Calculated properties

hexagonal hafnium chromium carbide HfCrC(11-20) slab in P-62m, outermost layer half a layer of Cr, subsurface 2 Hf by r²SCAN => electron work function 4.11 eV
hexagonal hafnium germanide Hf₅Ge₃(11-22) slab in P6₃/mcm by GGA-PBEsol => electron work function 3.90 eV
hexagonal Mg₂Zn₃Ga intermetallic in P6₃/mmc, (21-30) slab by r²SCAN => electron work function 4.06 eV
C14 TiZn₂(21-30) slab by r²SCAN => electron work function 4.17 eV
orthorhombic BaMg₂Au intermetallic in Cmcm, (001) slab, film 4.2 angstroms in thickness by BEEF-vdW => electron work function 3.16 eV
Ba2Mg6In in C2/m, (100) surface, 5.3 Å film by r2SCAN+D3(BJ) => electron work function 2.79 eV
rutile MoO2 in P42/mnm, (101) surface, 10.4 Å film by GGA-PBEsol => electron work function 4.11 eV [observed: MoO2 (P21/c): work function = 5.9 eV (photoemission spectroscopy)]
rhombohedral sodium scandium selenide NaSc₃Se₄(01-18) slab in R-3m by r²SCAN => electron work function 3.16 eV
orthorhombic NbWMo₄ intermetallic in Cmm2, (010) slab, film 6.7 angstroms in thickness by r2SCAN+SOC => electron work function 4.77 eV
cubic CaIn₃ intermetallic in Pm-3m, (211) slab by r²SCAN => electron work function 3.56 eV
cubic hafnium nickel germanide HfNiGe(110) slab in F-43m, film 10.2 angstroms in thickness by HSE03 (remark: doubtful) => electron work function 4.14 eV
orthorhombic nickel zinc aluminum germanide Ni₄Zn₂AlGe(111) slab in Pmmm, ISPIN = 1 by r²SCAN => electron work function 4.74 eV